Simulation summary

TiCl2 in P-3m1 | DFT-HSE06 (remark: doubtful) | total magnetic moment: 0.24 μB/formula unit